Calculated properties

In$_8$Se$_7$S (Cm); PBE+D3(BJ); cell volume: 925.3 Å³; number of atoms in the cell: 32
Sr2ZrPbO6 (Fm-3m); r2SCAN meta-GGA; cell volume (Z = 4): 587.6 Å³
cubic BiLi$_3$; SevenNet-0 (machine-learned potential); cell volume (16 atoms): 301.1 Å³
InGa3Al2As6 (Pmm2); GFN1-xTB (tight binding); cell volume: 280.4 Å³; number of formula units Z: 1
Ti$_2$ZrCa$_3$N$_6$ (Pmmn); r2SCAN meta-GGA; cell volume: 341.3 Å³; number of atoms in the cell: 24
AlWMo$_4$ (C2/m); GGA-PBEsol; cell volume (12 atoms): 182.8 Å³; volume per atom: 15.23 Å³
Hg$_4$Mg$_2$Se$_3$Te$_3$ (P3m1); RPBE+D3; cell volume: 384.1 Å³; number of formula units Z: 1; volume per atom: 32.01 Å³
ZnCdMg$_2$Te$_4$ (Amm2); GGA-PBEsol; cell volume (16 atoms): 514.3 Å³
Bi$_3$Sr$_4$ (I$\bar{4}$3d); vdW-DF-C09; cell volume: 1011 Å³; number of atoms in the cell: 28
GaInY (P3m1); GGA-PBEsol; cell volume (Z = 1): 66.18 Å³; volume per atom: 22.06 Å³
TiCoBi (F-43m); r2SCAN meta-GGA; cell volume (Z = 4): 214.6 Å³; volume per atom: 17.88 Å³
Ta$_8$Si$_3$C (P422); r2SCAN meta-GGA; cell volume (12 atoms): 183.1 Å³
B1 RbF; AM05; cell volume (8 atoms): 184.9 Å³
In6CS (P-6m2); MACE-MPA-0 (machine-learned potential); cell volume (8 atoms): 219.6 Å³
Pt$_2$RhIr$_3$ (P3m1); GGA-PBEsol; cell volume: 86.23 Å³; number of atoms in the cell: 6; volume per atom: 14.37 Å³
Cu2S3 (R-3m); HSE06+D3(BJ); cell volume (hexagonal axes): 209.9 Å³; number of atoms in the cell: 15; volume per atom: 14.00 Å³
Ga$_4$NPAs$_2$ (I$\bar{4}$); GFN1-xTB (tight binding); cell volume (Z = 2): 324.5 Å³
TiS (P$\bar{6}$m2); r2SCAN meta-GGA; cell volume (Z = 1): 29.70 Å³; volume per atom: 14.85 Å³
HfZr2NiPd3As4 (Pm); r2SCAN meta-GGA; cell volume (Z = 1): 194.7 Å³
Al$_2$LuScO$_6$ (I$\bar{4}$2m); SevenNet-l3i5+D3(BJ) (machine-learned potential); cell volume: 191.1 Å³; number of formula units Z: 2
GaAgPdPt (Cmm2); PET-MAD-S 1.6 (machine-learned potential); cell volume (Z = 2): 122.7 Å³
TiNiSiO$_5$ (C2/m); r2SCAN+U; cell volume (Z = 16): 1400 Å³; volume per atom: 10.94 Å³
Ga$_3$NiSr (I4mm); SevenNet-l3i5 (machine-learned potential); cell volume (10 atoms): 198.3 Å³
CrCa$_2$O$_3$I (P4/nmm); PET-OMat-S+D3(BJ) (machine-learned potential); cell volume: 233.3 Å³; number of formula units Z: 2; volume per atom: 16.66 Å³